With r2SCAN meta-GGA, we obtain for FeMn3Si6 (P2) a unit cell volume of 251.6 Å³ and a number of formula units Z of 2. Calculations on SrPbTeO6 (P312) with PBE0 yield a volume of the unit cell of 136.8 Å³ and a number of atoms in the cell of 9. With PET-MAD-S 1.6 (machine-learned potential), we obtain for fluorite-type In2Au a volume of the conventional unit cell of 284.1 Å³ and a number of formula units Z of 4. With DFT-LDA, we obtain for BiMn2O5 (Pbam) a conventional cell volume of 347.5 Å³ and a number of atoms in the cell of 32. With optB86b-vdW, we obtain for Ag3Ba4Ge20 (Pm-3n) a unit cell volume (54 atoms) of 1289 Å³ and a volume per atom of 23.87 Å³. With r2SCAN meta-GGA, we obtain for cubic double perovskite TaYbBa2O6 a unit cell volume of 589.0 Å³, a number of formula units Z of 4 and a volume per atom of 14.73 Å³. Calculations on Mg5Al2Po3Se5 (Cm) with r2SCAN+rVV10 yield a conventional cell volume of 895.5 Å³, a number of atoms in the cell of 30 and a volume per atom of 29.85 Å³. Calculations on WZr6GdO16 (I422) with r2SCAN meta-GGA yield a cell volume (Z = 2) of 544.3 Å³. With DFT-LDA, we obtain for 3R-NbSe2 (R3m) a unit cell volume (hexagonal axes) of 183.3 Å³, a number of atoms in the cell of 9 and a volume per atom of 20.36 Å³. With GGA-PBE, we obtain for PbPdY2 (Fm-3m) a volume of the conventional unit cell (Z = 4) of 401.8 Å³ and a volume per atom of 25.11 Å³. With MEAM (force field), we obtain for FePt2 (I41/amd) a volume of the unit cell of 334.9 Å³, a number of atoms in the cell of 24 and a volume per atom of 13.95 Å³. With r2SCAN meta-GGA, we obtain for ZnAuZr (P-62m) a unit cell volume of 163.5 Å³, a number of atoms in the cell of 9 and a volume per atom of 18.17 Å³. With r2SCAN meta-GGA, we obtain for Y3Cu4Ga2 (C2/m) a volume of the conventional unit cell of 337.3 Å³ and a number of formula units Z of 2. With r2SCAN+rVV10, we obtain for YAsSe4 (P-1) a unit-cell volume of 330.4 Å³, a number of atoms in the cell of 12 and a volume per atom of 27.53 Å³. With r2SCAN meta-GGA, we obtain for PtU3P3 (R3m) a volume of the unit cell (hexagonal axes, Z = 3) of 455.1 Å³ and a volume per atom of 21.67 Å³. Calculations on CuCoLaLi (C2) with r2SCAN meta-GGA yield a cell volume V (8 atoms) of 150.9 Å³. Calculations on Zn6MgCa5 (Immm) with r2SCAN meta-GGA yield a unit cell volume of 553.4 Å³ and a number of atoms in the cell of 24. Calculations on RhIrSrSe6 (P312) with GGA-PBEsol yield a volume of the unit cell of 206.9 Å³ and a number of atoms in the cell of 9. Calculations on hexagonal Ge2Sb2Te5 (P-3m1) with rVV10 yield a unit cell volume of 284.4 Å³ and a number of atoms in the cell of 9. Calculations on LaY11 (P6/mmm) with r2SCAN meta-GGA yield a conventional cell volume of 408.2 Å³ and a number of formula units Z of 1. With HISS, we obtain for InCaGe (P63/mmc) a unit cell volume of 145.3 Å³ and a number of atoms in the cell of 6. Calculations on Re3B2C (P3m1) with r2SCAN meta-GGA yield a volume of the conventional unit cell (Z = 1) of 61.74 Å³. Calculations on BaSb2O6 (P-31m) with r2SCAN meta-GGA yield a volume of the unit cell (Z = 1) of 142.2 Å³. Calculations on Ga3RuCa2 (P63/mmc) with r2SCAN meta-GGA yield a volume of the unit cell (Z = 2) of 229.9 Å³.